formula; space group; system; functional; remark; result
ZrSiO4; I41/amd; N on O's site next to Y on Zr's site; HSE06; the host may rearrange around N_O–Y_Zr(+1); "charge-state transition level (+/0) referenced to the VBM 1.55 eV; charge-state transition level (+/0) under the CBM 4.90 eV"
sillimanite (Al2SiO5); -; H_i center; r2SCAN with HSE06 band edges; -; "charge-state transition level (+/-) referenced to the VBM 4.52 eV; charge-state transition level (+/-) under the CBM 2.55 eV"
α-quartz silica; -; N_O–Mg_Si pair; r2SCAN; Mg_Si–N_O can rearrange into a lower defect; "charge-state transition level (2+/+) referenced to the VBM 1.00 eV; charge-state transition level (+/0) referenced to the VBM 1.54 eV; charge-state transition level (0/-) referenced to the VBM 2.46 eV; charge-state transition level (-/2-) referenced to the VBM 3.82 eV"
MgCuAs; P4/nmm; Ge_As center; HSE06; -; "charge-state transition level (0/-) referenced to the VBM 0.00 eV; charge-state transition level (0/-) under the CBM 0.23 eV"
Ca5(BO3)3F; Cm; V_O center, on the 4b lattice site at 0.43, 0.23, 0.24; DD-RSH-CAM; further charges may be stable; "charge-state transition level (2+/+) referenced to the VBM 4.71 eV; charge-state transition level (2+/+) under the CBM 3.64 eV; charge-state transition level (+/0) referenced to the VBM 5.11 eV; charge-state transition level (+/0) under the CBM 3.25 eV"
AlN (aluminum nitride); -; Li_Al–C_N pair; r2SCAN; C_N–Li_Al can rearrange into a lower defect; "charge-state transition level (-/2-) referenced to the VBM 1.74 eV; charge-state transition level (2-/3-) referenced to the VBM 3.52 eV"
monoclinic hafnium oxide; P2_1/c; Ti_Hf–Ba_Hf pair; PBE0; -; charge-state transition level (2-/3-) referenced to the VBM 4.87 eV
ScGa3N4; Cm; Ga on N's site, site 2a at 0.31 0 0.3; DD-RSH-CAM; further charges may be stable; "charge-state transition level (4+/2+) referenced to the VBM 1.93 eV; charge-state transition level (4+/2+) under the CBM 1.81 eV; charge-state transition level (2+/+) referenced to the VBM 2.22 eV; charge-state transition level (2+/+) under the CBM 1.53 eV; charge-state transition level (+/0) referenced to the VBM 2.34 eV; charge-state transition level (+/0) under the CBM 1.40 eV"
MgCd4S5; I-4; S_i center; HSE06; -; "charge-state transition level (2+/+) referenced to the VBM 0.51 eV; charge-state transition level (2+/+) under the CBM 2.08 eV; charge-state transition level (+/0) referenced to the VBM 0.54 eV; charge-state transition level (+/0) under the CBM 2.05 eV"
Y2Te3; R-3m; Zr on Y's site; r2SCAN+rVV10 with HSE06 band edges; further charges may be stable; "charge-state transition level (+/0) referenced to the VBM 1.19 eV; charge-state transition level (+/0) under the CBM 0.32 eV"
tetragonal barium titanate; P4mm; W_Ti center; DD-RSH-CAM; "further charges may be stable; By its imaginary polar vibration the perfect crystal would distort at 0 K, and these numbers are for the undistorted form"; "charge-state transition level (2+/+) referenced to the VBM 3.02 eV; charge-state transition level (+/0) referenced to the VBM 3.54 eV"
AgAuO2; P2_1/c; Au_i center; r2SCAN with HSE06 band edges; further charges may be stable; "charge-state transition level (+/0) referenced to the VBM 1.73 eV; charge-state transition level (+/0) under the CBM 0.08 eV"
InGaZnO4 (IGZO); P2/m; N_O–Li_Zn pair, ordered alloy structure; r2SCAN; "Li_Zn–N_O(+4) has rearranged away from the named sites; Li_Zn–N_O(+4) may not be converged"; charge-state transition level (4+/3+) referenced to the VBM -0.28 eV
WOBr4; I4; Br on O's site; HSE06; -; "charge-state transition level (+/0) referenced to the VBM 1.54 eV; charge-state transition level (+/0) under the CBM 0.26 eV"
Cd3TeS2; Fdd2; In on Cd's site, site 16b at 0.02 0.08 0.51; HSE06; -; "charge-state transition level (+/0) referenced to the VBM 1.65 eV; charge-state transition level (+/0) under the CBM 0.02 eV"
BaHgSe2; Pmc2_1; Mn_Hg center, on the 2b lattice site at 0.5, 0.14, 0.51; HSE06; -; "charge-state transition level (+/0) referenced to the VBM 0.07 eV; charge-state transition level (+/0) under the CBM 1.49 eV"
MgZnTeSe; R3m; V_Te center; DD-RSH-CAM; -; "charge-state transition level (2+/0) referenced to the VBM 1.47 eV; charge-state transition level (2+/0) under the CBM 1.65 eV; charge-state transition level (0/-) referenced to the VBM 2.40 eV; charge-state transition level (0/-) under the CBM 0.72 eV; charge-state transition level (-/2-) referenced to the VBM 2.44 eV; charge-state transition level (-/2-) under the CBM 0.68 eV"
Ga–O glass (40 at.% Ga and 60 at.% O); -; Sn_Ga center, mean across sites; r2SCAN; "the same calculation in HSE06 failed its lab check; a learned potential made the glass"; "charge-state transition level (+/0) referenced to the VBM 2.83 eV; charge-state transition level (0/-) referenced to the VBM 2.23 eV; charge-state transition level (+/-) referenced to the VBM 2.61 eV"
HfSiO4; I41/amd; B on Si's site next to La on Hf's site; PBE0; the host may rearrange around B_Si–La_Hf(+1); charge-state transition level (+/0) referenced to the VBM 0.60 eV
rutile SnO2; P42/mnm; P on O's site; HSE06; further charges may be stable; "charge-state transition level (3+/+) referenced to the VBM 2.25 eV; charge-state transition level (3+/+) under the CBM 0.59 eV; charge-state transition level (+/0) under the CBM 0.03 eV"
HfZrO4 (HZO); Pc; Ta_Hf–Sr_Hf pair, ordered alloy structure; PBE0; -; "charge-state transition level (-/2-) referenced to the VBM 5.40 eV; charge-state transition level (2-/3-) referenced to the VBM 5.68 eV"
SrMoO4 (strontium molybdate); P2_1/c; F_O center, crystallographic site 4e, x/a = 0.34, y/b = 0.6, z/c = 0.01; r2SCAN with HSE06 band edges; further charges may be stable; "charge-state transition level (+/0) referenced to the VBM 4.17 eV; charge-state transition level (+/0) under the CBM 1.58 eV"
Ga3AlN4; Cm; Ni_Ga center, 2a position with (x, y, z) = (0, 0, 0); HSE06; -; "charge-state transition level (0/-) referenced to the VBM 1.83 eV; charge-state transition level (0/-) under the CBM 1.90 eV"
chalcopyrite AgAlS2; I-42d; S vacancy; r2SCAN with HSE06 band edges; -; "charge-state transition level (2+/0) referenced to the VBM 0.96 eV; charge-state transition level (2+/0) under the CBM 2.20 eV; charge-state transition level (0/-) referenced to the VBM 2.64 eV; charge-state transition level (0/-) under the CBM 0.51 eV"
FeSi4As4; P1; V_Fe center; r2SCAN with HSE06 band edges; -; "charge-state transition level (0/-) referenced to the VBM 1.30 eV; charge-state transition level (0/-) under the CBM 0.44 eV; charge-state transition level (-/2-) referenced to the VBM 1.56 eV; charge-state transition level (-/2-) under the CBM 0.19 eV"
wurtzite GaN; P63mc; interstitial H next to interstitial H; HSE06; -; "charge-state transition level (2+/0) referenced to the VBM 1.81 eV; charge-state transition level (2+/0) under the CBM 1.39 eV"
Cd3SeS2; Fdd2; Dy_Cd center, on the 16b lattice site at 0.0, 0.25, 0; HSE06; 4f levels left out; "charge-state transition level (+/0) referenced to the VBM 1.87 eV; charge-state transition level (+/0) under the CBM 0.02 eV"
Li2CdSnS4; Pmn2_1; Sn_Li center; r2SCAN with HSE06 band edges; -; "charge-state transition level (3+/2+) referenced to the VBM 0.98 eV; charge-state transition level (3+/2+) under the CBM 2.08 eV; charge-state transition level (2+/+) referenced to the VBM 1.08 eV; charge-state transition level (2+/+) under the CBM 1.99 eV; charge-state transition level (+/-) referenced to the VBM 2.62 eV; charge-state transition level (+/-) under the CBM 0.45 eV"
SrMgNiH4; P2_13; V_Ni center; r2SCAN with HSE06 band edges; further charges may be stable; "charge-state transition level (0/2-) referenced to the VBM 2.72 eV; charge-state transition level (0/2-) under the CBM 0.08 eV"
Bi2Si2O7; C2/m; V_Si center; r2SCAN with HSE06 band edges; -; "charge-state transition level (+/-) referenced to the VBM 0.66 eV; charge-state transition level (+/-) under the CBM 2.82 eV; charge-state transition level (-/2-) referenced to the VBM 1.15 eV; charge-state transition level (-/2-) under the CBM 2.33 eV; charge-state transition level (2-/4-) referenced to the VBM 1.55 eV; charge-state transition level (2-/4-) under the CBM 1.94 eV"
SnHPO4 (tin(II) hydrogen phosphate); P2_1/c; V_O center, crystallographic site 4e, x/a = 0.49, y/b = 0.08, z/c = 0.77; DD-RSH-CAM; further charges may be stable; "charge-state transition level (2+/0) referenced to the VBM 2.19 eV; charge-state transition level (2+/0) under the CBM 3.49 eV"
amorphous Al2O3; -; C on O's site, mean over sites; r2SCAN; "the same calculation in HSE06 failed its lab check; a learned potential made the glass"; "charge-state transition level (2+/+) referenced to the VBM 1.80 eV; charge-state transition level (+/0) referenced to the VBM 2.01 eV; charge-state transition level (0/-) referenced to the VBM 2.10 eV; charge-state transition level (-/2-) referenced to the VBM 3.53 eV; charge-state transition level (2+/0) referenced to the VBM 1.90 eV; charge-state transition level (+/-) referenced to the VBM 2.05 eV"